[HSE06 hybrid DFT] monoclinic zirconium oxide (space group P2₁/c, no. 14), defect pair of a scandium-on-zirconium substitution and a gallium-on-zirconium substitution (remark: the host may rearrange around Ga_Zr–Sc_Zr(0)): metastable (0/-) defect level above the top of the valence band = 1.96 eV, metastable (0/-) defect level below the bottom of the conduction band = 3.24 eV
[r2SCAN meta-GGA] rutile germanium oxide (space group P4₂/mnm, no. 136), defect pair of interstitial hydrogen and an oxygen vacancy (remark: the atom fills the vacancy): metastable (2+/+) defect level above the top of the valence band = -0.02 eV
[r2SCAN meta-GGA] α-quartz silicon dioxide, arsenic-on-silicon substitution: metastable (+/0) defect level above the top of the valence band = 3.43 eV, metastable (0/-) defect level above the top of the valence band = 3.50 eV
[HSE06 hybrid DFT] monoclinic hafnium dioxide, interstitial nitrogen (remark: N_i(-3) can rearrange into a lower defect; the host may rearrange around N_i(-3); N_i can rearrange into a lower defect): metastable (2-/3-) defect level above the top of the valence band = 3.04 eV, metastable (2-/3-) defect level below the bottom of the conduction band = 2.65 eV
[r2SCAN meta-GGA] GaP (gallium(III) phosphide), defect pair of a sulfur-on-phosphorus substitution and a nitrogen-on-phosphorus substitution: metastable (+/0) defect level above the top of the valence band = 1.60 eV
[PBE0] HfZrO₄ (hafnium zirconate) (space group Pc, no. 7), zirconium–oxygen divacancy, atomically ordered alloy (remark: v_O–v_Zr(-6) may not be converged): metastable (5-/6-) defect level above the top of the valence band = 5.88 eV
[PBE0] bixbyite scandium(III) oxide, defect pair of a magnesium-on-scandium substitution and a fluorine-on-oxygen substitution: metastable (0/-) defect level above the top of the valence band = 6.00 eV
[HSE06 hybrid DFT] cassiterite (stannic oxide), carbon-on-oxygen substitution: metastable (3+/2+) defect level above the top of the valence band = 0.83 eV, metastable (3+/2+) defect level below the bottom of the conduction band = 2.01 eV, metastable (0/-) defect level above the top of the valence band = 2.10 eV, metastable (0/-) defect level below the bottom of the conduction band = 0.74 eV
[r2SCAN meta-GGA] zircon (ZrSiO₄), defect pair of an oxygen vacancy and an yttrium-on-zirconium substitution: metastable (+/0) defect level above the top of the valence band = 2.93 eV, metastable (0/-) defect level above the top of the valence band = 2.60 eV
[r2SCAN meta-GGA] GaN (gallium(III) nitride), defect pair of a fluorine-on-nitrogen substitution and an arsenic-on-nitrogen substitution: metastable (2+/+) defect level above the top of the valence band = 1.85 eV, metastable (+/0) defect level above the top of the valence band = 1.41 eV
[r2SCAN meta-GGA] InP (indium(III) phosphide), defect pair of a phosphorus vacancy and a cadmium-on-indium substitution: metastable (2+/+) defect level above the top of the valence band = 0.38 eV, metastable (+/0) defect level above the top of the valence band = 0.00 eV
[r2SCAN meta-GGA] β-trisilicon tetranitride, defect pair of a titanium-on-silicon substitution and a phosphorus-on-silicon substitution: metastable (0/-) defect level above the top of the valence band = 3.75 eV, metastable (-/2-) defect level above the top of the valence band = 3.69 eV
[HSE06 hybrid DFT] InGaZnO₄ (indium gallium zinc oxide) (space group P2/m, no. 10), defect pair of a gallium vacancy and a hafnium-on-indium substitution, atomically ordered alloy (remark: the host may rearrange around Hf_In–v_Ga(+1); Hf_In–v_Ga can rearrange into a lower defect): metastable (+/0) defect level above the top of the valence band = 1.50 eV, metastable (+/0) defect level below the bottom of the conduction band = 1.48 eV